| compound | symmetry | case | theory | result |
|---|---|---|---|---|
| (111)-oriented ZnMoO4 surface | P2/c | O termination above O | DFT (r2SCAN) | vertical relaxation of surface oxygen (negative towards the centre of the slab) 0.14 Å |
| Zr2AgCd | P4mm | - | a learned potential, on slabs that it relaxed and DFT didn't | mean surface energy γ of the equilibrium morphology (slabs relaxed by ML force field, not by DFT) 1.61 J/m²; area fraction of the dominant facet family in the Wulff shape (MLIP-relaxed slabs, no DFT relaxation) 26 %; equilibrium crystal shape (ECS) flatness (slabs relaxed by ML potential, not DFT) 1.35; Wulff shape elongation (MLIP-relaxed slabs, no DFT relaxation) 1; sphericity Ψ of the Wulff construction from slabs optimized with a machine-learned interatomic potential and not with DFT 0.94 |
| Rb2CuIrCl6 | P-3m1 | - | r²SCAN+rVV10 | magnitude of e²qQ/h at the Cu site 3.98 MHz; highest Cu NQR frequency 1.99 MHz; chlorine electric field gradient (Vzz) 17.4 ×10²¹ V/m²; asymmetry parameter η of the Cl EFG tensor 0.31; magnitude of e²qQ/h at the Cl site 34.3 MHz; highest Cl NQR frequency 17.4 MHz |
| Rb2PdH2 | I4/mmm | - | DFT (r2SCAN) | formation energy per atom -0.3 eV atom⁻¹ |
| ScWMoO6 | P-31c | 600 K | r²SCAN+U | lattice component of thermal conductivity (κl) 5.2 W/m-K; kL (no isotope scattering) 5.3 W/m-K; phonon thermal conductivity for a grain size of 100 nm 3.5 W/m-K; phonon thermal diffusivity 1.6 mm²/s; volumetric heat capacity at constant volume 3.27 MJ/(m³ K); mode-heat-capacity-weighted average anharmonic linewidth as a percentage of frequency 3.6 |
| Sc2V4Zn3N3 | C2/c | - | DFT (r2SCAN) | calculated E_gap 0.0 eV |
| Al7BN8 | Cm | V_N defect, under growth conditions most conducive to the defect, on the 2a site at (0.42, 0, 0.67) | r²SCAN with HSE06 band edges | E_form at the VBM (q = +3) -3.49 eV; E_form at the VBM (q = +2) -2.68 eV; E_form at the VBM (q = +1) -1.47 eV; E_form at the VBM (q = 0) 2.70 eV; E_form at the VBM (q = -1) 7.25 eV; E_form at the VBM (q = -2) 12.37 eV |
| C17H16O3S | P-1 | - | r²SCAN+rVV10 shifted to the HSE06 gap | absorption threshold for vertical transitions at α = 1 μm⁻¹ 3.91 eV; calculated absorption onset relative to the band gap 0.04 eV; absorption threshold for vertical transitions at α = 10 μm⁻¹ 4.37 eV; direct absorption coefficient at 589 nm 0.00 per μm; photovoltaic efficiency limit of a 0.5 μm film from direct optical transitions 0.1 % |